Task: estimate the r2SCAN+rVV10 result for K2V2S5 in C2/c.
Answer: cell volume (Z = 4) 812.9 Å³

Task: estimate the PBE result for CuFeF4 in Cmmm.
Answer: cell volume 149.9 Å³ and number of formula units Z 2

Task: estimate the PBEsol result for Sn3CGe2 in P3m1.
Answer: cell volume 144.9 Å³ and number of atoms in the cell 6

Task: estimate the r2SCAN+rVV10 result for Sc2Ag3Sb3 in Cmcm.
Answer: cell volume (32 atoms) 718.4 Å³ and volume per atom 22.45 Å³

Task: estimate the SevenNet-0+D3(BJ) (machine-learned potential) result for cubic lanthanum indium oxide.
Answer: cell volume (Z = 1) 71.48 Å³

Task: estimate the PET-MAD-S 1.6 (machine-learned potential) result for HfSnGe2O8 in Cmmm.
Answer: cell volume 259.2 Å³ and number of formula units Z 2

Task: estimate the r2SCAN result for Ba5Ca in P4/mmm.
Answer: cell volume (6 atoms) 367.0 Å³

Task: estimate the r2SCAN+rVV10 result for SiH2 in C2/m.
Answer: cell volume 156.5 Å³ and number of formula units Z 4

Q: What does r2SCAN give for TaNiRhZn in F-43m?
A: The cell volume (16 atoms) is 221.8 Å³.

Q: What does PET-OMat-S (machine-learned potential) give for Au2Ag8In in C2/m?
A: The cell volume is 400.8 Å³ and the number of formula units Z is 2.

Task: estimate the r2SCAN result for MgSc3Ni2 in P4/mmm.
Answer: cell volume (Z = 1) 109.6 Å³

Task: estimate the r2SCAN+rVV10 result for Tl3VSe4 in I-43m.
Answer: cell volume 461.6 Å³, number of atoms in the cell 16 and volume per atom 28.85 Å³

Q: What does PBEsol give for Mn4Co5Cu3Al4 in P-43m?
A: The cell volume is 186.6 Å³ and the number of formula units Z is 1.

Q: What does r2SCAN give for RbAcTe2 in P63/mmc?
A: The cell volume (Z = 2) is 352.8 Å³ and the volume per atom is 44.10 Å³.

Task: estimate the MACE-MPA-0 (machine-learned potential) result for Mn2AuC in R-3m.
Answer: cell volume (hexagonal axes) 147.8 Å³, number of formula units Z 3 and volume per atom 12.32 Å³

Task: estimate the MS2 result for Y2RuCo3 in R-3m (remark: doubtful).
Answer: cell volume (hexagonal axes) 287.4 Å³ and number of atoms in the cell 18

Q: What does LDA give for diantimony trisulfide in C2/m?
A: The cell volume (20 atoms) is 457.3 Å³.

Task: estimate the r2SCAN result for GePb4C in P3m1.
Answer: cell volume 165.1 Å³ and number of formula units Z 1

Q: What does PBEsol give for Al2Ga4NP3As2 in Pm?
A: The cell volume (12 atoms) is 231.5 Å³.

Task: estimate the PBE result for BaCaY2O5 in Cmcm.
Answer: cell volume 567.0 Å³, number of formula units Z 4 and volume per atom 15.75 Å³

Task: estimate the PBEsol result for Cr4TiC5 in R-3m.
Answer: cell volume (hexagonal axes) 256.5 Å³ and number of atoms in the cell 30

Q: What does GFN1-xTB (tight binding) give for Ge3Si3C2 in Pmm2?
A: The cell volume is 137.1 Å³ and the number of formula units Z is 1.

Q: What does LDA give for Sr2NbTiO6 in P4/mmm?
A: The cell volume is 121.4 Å³, the number of atoms in the cell is 10 and the volume per atom is 12.14 Å³.

Q: What does HSE06 give for ZrTaAlC in P63mc?
A: The cell volume (8 atoms) is 124.3 Å³.